Compound, Symmetry, Theory, Magnetic moment [Bohr magnetons per atom]
VBaSi2O7, "I4/m, tetragonal", r²SCAN+U, 0.00